Computed values

1. YbCu2 (P63/mmc): r2SCAN meta-GGA average Bader charge of Yb 1.21 e, average Bader charge of Cu -0.61 e
2. Ba$_{4}$PtTi$_{2}$O$_{10}$ (Cmce), F atom occupying an O lattice site, site 8f at 0 0.23 0.35: HSE06 hybrid DFT transition level ε(+1/−1) measured from the VBM 2.51 eV, transition level ε(+1/−1) measured down from the CBM 1.20 eV
3. strontium gallate (P2$_{1}$), interstitial O: r2SCAN with HSE06 band edges transition level ε(+2/+1) measured from the VBM 0.81 eV, transition level ε(+2/+1) measured down from the CBM 4.00 eV, transition level ε(+1/0) measured from the VBM 1.39 eV, transition level ε(+1/0) measured down from the CBM 3.42 eV, transition level ε(0/−1) measured from the VBM 2.82 eV, transition level ε(0/−1) measured down from the CBM 1.99 eV
4. ScPdGe (P-62m): r2SCAN meta-GGA Sc 3d partial density of states at the Fermi level per eV per Sc atom 0.71, Pd 4d partial density of states at the Fermi level per eV per Pd atom 0.44, Ge 4s partial density of states at the Fermi level per eV per Ge atom 0.029, Ge 4p partial density of states at the Fermi level per eV per Ge atom 0.47
5. Rb2NaYbF6 (R-3): r2SCAN meta-GGA formation energy relative to the convex hull 0.0 meV per atom, cohesive energy 4.46 eV/atom, density 4.73 g/cm^3, formation energy per atom including spin-orbit coupling -3.480 eV/atom
6. BaAl$_{2}$Sb$_{2}$O$_{7}$ (R32), missing O atom, site 18f at -0.0 0.59 0.07: r2SCAN with HSE06 band edges photoluminescence linewidth at 300 K for recombination of a conduction-band electron with the defect in charge state +1 0.60 eV
7. La$_{3}$YAu$_{2}$ (Pmc2$_{1}$): r2SCAN meta-GGA average Bader charge of La 1.11 e, average Bader charge of Y 1.39 e, average Bader charge of Au -2.36 e
8. MgPd$_{8}$Zn$_{2}$ (C2/m): r2SCAN meta-GGA imaginary part of the dielectric constant due to interband transitions at 3 eV 11, imaginary part of the dielectric constant due to interband transitions at 5 eV 5.5
9. Ba$_{2}$ScPuO$_{6}$ (Fm-3m): r2SCAN meta-GGA magnitude of m$_{s}$(Pu) with SOC 2.61 μB, spin contribution to the total magnetic moment with SOC 2.86 μB per formula unit
10. KLiHfTe$_{3}$ (P2$_{1}$/m): r2SCAN+rVV10 average Bader charge of K 0.81 e, average Bader charge of Li 0.86 e, average Bader charge of Hf 1.88 e, average Bader charge of Te -1.18 e
11. Hf$_{3}$SSe$_{5}$ (P31m): r2SCAN+D3(BJ) E$_{f}$ -1.61 eV/atom
12. ZrSi$_{7}$C$_{3}$Ge$_{5}$ (R3m): r2SCAN meta-GGA mean density of states in a window of roughly ±0.4 eV centred on E$_{F}$ 0.145 states/eV per atom
13. YZrB$_{4}$ (Immm): r2SCAN meta-GGA compression modulus 203 GPa
14. Nb$_{2}$MnNi$_{9}$ (P4/mmm): r2SCAN meta-GGA Fermi-level density of states 0.26 per eV per atom
15. RbScTe2 (R-3m), +0.5% uniaxial strain along [1-100]: HSE06 hybrid DFT calculated bandgap energy 1.64 eV
16. YSiSe$_{3}$ (P2$_{1}$/c): r2SCAN meta-GGA n(Y 4d) per atom summed over filled states 1.6, n(Si 3p) per atom summed over filled states 2.4, n(Se 4p) per atom summed over filled states 4.6, selenium 4p band centre (filled states only, valence band top at zero) -2.41 eV
17. HfNbN (P4/nmm): r2SCAN meta-GGA unscreened Drude plasma energy 4.56 eV, smallest eigenvalue of the unscreened plasma frequency tensor 4.33 eV, lowest plasmon energy ħω_pl 15.47 eV, localized surface plasmon resonance quality factor −ε$_{1}$/ε$_{2}$ at 633 nm 0.67, solar energy absorption of an opaque layer 40 %, light transmittance τ$_{v}$ of a 10 nm layer 42 %
18. C10H8AuCl2N3O3 (C2/c): r2SCAN+rVV10 volume per atom 10.9 Å3/atom
19. ordered ZnGe$_{0.5}$Si$_{0.5}$Sb$_{2}$ (I-4): PBEsol+SOC (remark: doubtful: it includes the strain energy of another functional's geometry) E$_{f}$ 0.05 eV/atom
20. TaMn$_{2}$Pt (P4/mmm): r2SCAN meta-GGA V$_{zz}$ at the Ta nucleus 3.19 ×10²¹ V/m², quadrupole asymmetry parameter for tantalum 0.00, Ta NQCC (absolute value) 245 MHz, highest NQR transition frequency for Ta 52.4 MHz, V$_{zz}$ at the Mn nucleus -1.28 ×10²¹ V/m²
21. Ba$_{2}$Mn$_{2}$O$_{5}$ (Pbam): r2SCAN+U shifted to the HSE06 gap photon energy hν at the 1 per micron onset of direct absorption 2.97 eV, calculated absorption onset relative to the band gap 0.02 eV, photon energy hν at the 10 per micron onset of direct absorption 3.28 eV, direct-transition absorption coefficient α(589 nm) 0.00 per μm, photovoltaic efficiency limit of a 0.5 μm film from direct optical transitions 4.8 %
22. Ba$_{2}$LaIr (R3m): r2SCAN meta-GGA plasma frequency 1.75 eV, r.m.s. Fermi speed 3.00 ×10⁵ m/s, ρ$_{0}$ × λ 50.8 ×10⁻¹⁶ Ω m², minimum plasma energy ħω_p 1.63 eV, highest plasma frequency ω$_{p}$ in any direction 1.97 eV, ρλ product along the best axis 43.9 ×10⁻¹⁶ Ω m²
23. AlB$_{4}$Sb$_{3}$As$_{2}$ (R3m), +2.25% uniaxial strain along [11-20], other dimensions held: DFT (PBEsol) mean density of states in a window of roughly ±0.2 eV centred on E$_{F}$ 0.265 states/eV per atom, E(ε) − E(0) 4.179 meV per atom, uniaxial normal stress (compression negative) 3.658 GPa
24. Sc$_{5}$Rh$_{6}$Zn (Immm): r2SCAN meta-GGA n(Sc 3d) per atom summed over filled states 1.8, barycentre of the filled part of the Sc 3d band referenced to the Fermi energy -2.65 eV, n(Rh 4d) per atom summed over filled states 8.5, barycentre of the filled part of the Rh 4d band referenced to the Fermi energy -2.71 eV, n(Zn 3d) per atom summed over filled states 10, barycentre of the filled part of the Zn 3d band referenced to the Fermi energy -7.00 eV